DFT results

With DFT (r2SCAN), we obtain for Al₁₂FeV (No. 38) a bulk modulus K of 105 GPa.
Calculations on C₃Ta₄Zn (No. 194) with DFT (r2SCAN) yield a bulk modulus K of 244 GPa.
Calculations on GeLa₂N₄Sr (No. 63) with DFT (r2SCAN) yield a bulk modulus K of 108 GPa.
With HISS, we obtain for MnOZr₃ (No. 221) a bulk modulus K of 140 GPa.